r2SCAN gives triclinic CsSbCO<sub>3</sub>F<sub>2</sub> in P-1 an energy of formation of -2.0 eV/atom.
PBE predicts that inverse perovskite InLu<sub>3</sub>N has a density of 10.56 g/cm³, an energy above competing phases of -67 meV/atom, a cohesive energy of 4.98 eV/atom and a states at Fermi level of 0.39 per eV per atom.
MS2 predicts that tetragonal ZnCdTe<sub>2</sub> in P-4m2 has a hole mass (harmonic mean over directions) of 0.198 m_e.
the Bethe-Salpeter equation (on r2SCAN's bands) predicts that monoclinic ScCoNa<sub>2</sub>O<sub>4</sub> in P2/m has a binding energy of the lowest singlet exciton by the Bethe-Salpeter equation of 1.716 eV, a height of the first bright exciton above the lowest singlet of 1372 meV, a separation of the lowest singlet from the first that isn't dark of 1372 meV, a total oscillator strength of the first bright exciton of 0.25 per nm³, a best-polarised oscillator strength of the first bright exciton of 0.7 per nm³ and a height of the lowest singlet exciton above the lowest triplet of 670.7 meV.
r2SCAN+rVV10 predicts that rhombohedral Sn<sub>2</sub>Ag<sub>3</sub>Y<sub>3</sub>Se<sub>8</sub> in R-3m has a net moment of 0.0 μB/atom.
r2SCAN gives hexagonal Re<sub>47</sub>W in P-62m a calculated band gap of 0.0 eV.
r2SCAN gives tetragonal U<sub>2</sub>VO<sub>11</sub>P in I-4m2 a density of 4.17 g/cm³ and a cohesive energy of 6.19 eV/atom.
PBE gives BaAgBi in P63/mmc a density of 7.37 g/cm³, an energy above competing phases of -83 meV/atom, a cohesive energy of 3.00 eV/atom and a states at Fermi level of 0.02 per eV per atom.